Simulation summary

Calculations on GdFe₂Si₂ (I4/mmm, no. 139) with r²SCAN yield an incompressibility of 126 GPa.
Calculations on Rb₂KTiBr₆ (Pmmn, no. 59) with r2SCAN+U+rVV10 yield a saturation magnetization of 0.032 T.
With r2SCAN with HSE06 band edges, we obtain for a chlorine dopant on a selenium site in FeSbSe (P2₁/c, no. 14) a 0–0 transition energy for hole capture starting from charge state 0 of 0.59 eV, a relaxation energy for hole capture in charge state 0 of 0.15 eV, an average phonon energy ⟨ħω⟩ for hole trapping at a defect of charge 0 of 29 meV, a lower-bound estimate of the Huang–Rhys parameter S for hole trapping in charge state 0 of 5.2, a classical barrier for nonradiative hole capture in charge state 0 of 0.31 eV and a luminescence band maximum for radiative capture of a hole by the defect with charge 0 of 0.43 eV.
Calculations on Rh(001) on NaTaO3(120) (orthorhombic perovskite structure) with r2SCAN+rVV10 (remark: this method failed a lab check: a work of adhesion's change between two substrates) yield a work of separation of 1.29 J/m2, a min(W_sep, 2γ_metal) of 1.29 J/m2 and an equilibrium wetting angle θeq of 126 °.
With HSE, we obtain for La₂PdNiSb₂ (P-6m2, no. 187) a theoretical band gap of 0.00 eV.
Calculations on Pd12Ag3Al (P4/mmm) with r²SCAN yield a Pd 4d contribution to N(EF) in states per eV per Pd atom of 1.16, an Ag 4d contribution to N(EF) in states per eV per Ag atom of 0.094 and an Al 3p contribution to N(EF) in states per eV per Al atom of 0.19.
Calculations on Pb(111) bonded to VC(001) (rock salt type) with r2SCAN+rVV10 yield a work of separation of 0.98 J/m2, a min(W_sep, 2γ_metal) of 0.93 J/m2, an equilibrium wetting angle θeq of 0 ° and an interlayer distance at the interface of 2.65 angstrom.
Calculations on Ir3Ca on amorphous Al2O3 with r2SCAN with HSE06 band edges (remark: a learned potential made the glass; doubtful) yield a Schottky barrier Φp of 4.84 eV.
Calculations on Hf₂Ta₄Ge₃C₃ (C2/c, no. 15) with r²SCAN yield a mean Hf Bader volume of 12.5 Å3, a mean Ta Bader volume of 13.3 Å3, a mean Ge Bader volume of 20.3 Å3 and a mean C Bader volume of 12.0 Å3.
Calculations on CaZnF₅ (C2/c, no. 15) with HSE yield a theoretical band gap of 0.00 eV.
With r2SCAN+rVV10, we obtain for Fr2LiCmI6 (Fm-3m) an abs(ms) on Cm (SOC) of 6.64 Bohr magnetons.
Calculations on CsPbFe₂Br₈ (Cm, no. 8) with r2SCAN+U+rVV10 shifted to the HSE06 gap yield a theoretical absorption onset relative to the band gap of 0.06 eV, an E_onset (direct absorption, α = 10/μm) of 3.18 eV, a direct absorption coefficient at 589 nm of 0.39 per μm and an ideal solar cell efficiency for a 0.5 μm thick absorber with direct absorption only of 15.3 %.